Calculated properties

Task: estimate the DFT (r2SCAN) result for NaPd2H2 (I4/mmm).
Answer: unit cell volume (Z = 2) 109.2 Å³ and volume per atom 10.92 Å³

Task: estimate the DFT (r2SCAN) result for BaPd4As4 (#87).
Answer: unit cell volume 403.2 Å³ and number of formula units Z 2

Q: What does PET-OMAD-S (machine-learned potential) give for LaNaS2 (#160)?
A: The unit cell volume (hexagonal axes, 12 atoms) is 305.9 Å³.

Q: What does DFT (r2SCAN) give for WBeB (#194)?
A: The unit cell volume is 55.38 Å³ and the number of atoms in the cell is 6.